[DFT (r2SCAN)] orthorhombic Al2Ga3Hf3 in Cmcm: distance to the convex hull = 29 meV atom⁻¹, atomization energy per atom = 4.87 eV/atom, Fermi-level density of states = 0.31 per eV per atom, Sommerfeld parameter γ from the bare DOS at EF = 5.76 mJ/(mol K²), D_calc = 9.46 g/cm³, formation energy with SOC = -0.519 eV/atom
[DFT (r2SCAN)] EuPt2Si2 in P4/nmm: distance to the convex hull = 0.0 meV atom⁻¹, atomization energy per atom = 5.65 eV/atom, Fermi-level density of states = 0.68 per eV per atom, Sommerfeld parameter γ from the bare DOS at EF = 8.00 mJ/(mol K²), D_calc = 11.17 g/cm³, formation energy with SOC = -1.065 eV/atom
[DFT (r2SCAN)] Hf3NbZn8 in P3m1: distance to the convex hull = 12 meV atom⁻¹, atomization energy per atom = 3.37 eV/atom, Fermi-level density of states = 0.45 per eV per atom, Sommerfeld parameter γ from the bare DOS at EF = 12.8 mJ/(mol K²), D_calc = 10.1 g/cm³, formation energy with SOC = -0.261 eV/atom
[DFT (r2SCAN)] tetragonal PtPdLaSi2 in P4/nmm: distance to the convex hull = 0.0 meV atom⁻¹, atomization energy per atom = 5.71 eV/atom, Fermi-level density of states = 0.47 per eV per atom, Sommerfeld parameter γ from the bare DOS at EF = 5.50 mJ/(mol K²), D_calc = 9.00 g/cm³, formation energy with SOC = -1.103 eV/atom
[DFT (r2SCAN)] orthorhombic Ag2Ca3Ge3 in Cmcm: distance to the convex hull = 34 meV atom⁻¹, atomization energy per atom = 3.51 eV/atom, Fermi-level density of states = 0.37 per eV per atom, Sommerfeld parameter γ from the bare DOS at EF = 7.04 mJ/(mol K²), D_calc = 5.12 g/cm³
[DFT (r2SCAN)] monoclinic Zn2Au8Pd in C2/m: distance to the convex hull = 36 meV atom⁻¹, atomization energy per atom = 3.26 eV/atom, Fermi-level density of states = 0.30 per eV per atom, Sommerfeld parameter γ from the bare DOS at EF = 7.7 mJ/(mol K²), D_calc = 16.46 g/cm³, formation energy with SOC = -0.137 eV/atom
[DFT (r2SCAN)] tetragonal Ta4ScC4 in I4/m: distance to the convex hull = 0.0 meV atom⁻¹, atomization energy per atom = 8.15 eV/atom, Fermi-level density of states = 0.18 per eV per atom, Sommerfeld parameter γ from the bare DOS at EF = 3.87 mJ/(mol K²), D_calc = 12.03 g/cm³, formation energy with SOC = -0.783 eV/atom
[DFT (r2SCAN)] CrFeIr2 in Pmmm: distance to the convex hull = 0.0 meV atom⁻¹, atomization energy per atom = 5.83 eV/atom, Fermi-level density of states = 0.47 per eV per atom, Sommerfeld parameter γ from the bare DOS at EF = 4.40 mJ/(mol K²), D_calc = 15.3 g/cm³, formation energy with SOC = -0.237 eV/atom